Computed values

| formula | symmetry | method | result |
|---|---|---|---|
| triclinic CoMnP2O7 | P1 | r2SCAN+U | vibrational contribution to the entropy at 100 K 47 J/(mol K); vibrational contribution to the entropy at 200 K 123 J/(mol K); vibrational contribution to the entropy at 298 K 188 J/(mol K); vibrational contribution to the entropy at 600 K 337 J/(mol K); vibrational contribution to the entropy at 1000 K 464 J/(mol K) |
| MgCd2S3 | Imm2 | r²SCAN | vibrational contribution to the entropy at 50 K 28.8 J/(mol K); vibrational contribution to the entropy at 100 K 71.4 J/(mol K); vibrational contribution to the entropy at 200 K 142.8 J/(mol K); vibrational contribution to the entropy at 298 K 195.0 J/(mol K); vibrational contribution to the entropy at 600 K 294.6 J/(mol K); vibrational contribution to the entropy at 1000 K 369.6 J/(mol K) |
| monoclinic Cu2ZnSiSe2S2 | C2 | r²SCAN | vibrational contribution to the entropy at 50 K 29.6 J/(mol K); vibrational contribution to the entropy at 100 K 86.4 J/(mol K); vibrational contribution to the entropy at 200 K 182.4 J/(mol K); vibrational contribution to the entropy at 298 K 251.2 J/(mol K); vibrational contribution to the entropy at 600 K 382.4 J/(mol K); vibrational contribution to the entropy at 1000 K 483.2 J/(mol K) |
| monoclinic ZnInGaTe2Se2 | C2 | r2SCAN+rVV10 | vibrational contribution to the entropy at 50 K 46.9 J/(mol K); vibrational contribution to the entropy at 100 K 116.2 J/(mol K); vibrational contribution to the entropy at 200 K 216.3 J/(mol K); vibrational contribution to the entropy at 298 K 281.4 J/(mol K); vibrational contribution to the entropy at 600 K 401.1 J/(mol K); vibrational contribution to the entropy at 1000 K 489.3 J/(mol K) |
| monoclinic La3Si2O8F | C2/c | r²SCAN | vibrational contribution to the entropy at 50 K 22 J/(mol K); vibrational contribution to the entropy at 100 K 80 J/(mol K); vibrational contribution to the entropy at 200 K 193 J/(mol K); vibrational contribution to the entropy at 298 K 287 J/(mol K); vibrational contribution to the entropy at 600 K 489 J/(mol K); vibrational contribution to the entropy at 1000 K 657 J/(mol K) |
| orthorhombic AgTaS3 | Cmcm | r²SCAN | vibrational contribution to the entropy at 50 K 24.0 J/(mol K); vibrational contribution to the entropy at 100 K 55.5 J/(mol K); vibrational contribution to the entropy at 200 K 112.5 J/(mol K); vibrational contribution to the entropy at 298 K 155.0 J/(mol K); vibrational contribution to the entropy at 600 K 237.0 J/(mol K); vibrational contribution to the entropy at 1000 K 300.0 J/(mol K) |
| orthorhombic La2Te2S | Cmc2_1 | r2SCAN+rVV10 | vibrational contribution to the entropy at 50 K 35.0 J/(mol K); vibrational contribution to the entropy at 100 K 89.0 J/(mol K); vibrational contribution to the entropy at 200 K 163.0 J/(mol K); vibrational contribution to the entropy at 298 K 210.0 J/(mol K); vibrational contribution to the entropy at 600 K 295.5 J/(mol K); vibrational contribution to the entropy at 1000 K 359.0 J/(mol K) |
| rhombohedral ZrP2Se6 | R3 | r2SCAN+rVV10 | vibrational contribution to the entropy at 50 K 49.5 J/(mol K); vibrational contribution to the entropy at 100 K 123.3 J/(mol K); vibrational contribution to the entropy at 200 K 235.8 J/(mol K); vibrational contribution to the entropy at 298 K 313.2 J/(mol K); vibrational contribution to the entropy at 600 K 461.7 J/(mol K); vibrational contribution to the entropy at 1000 K 574.2 J/(mol K) |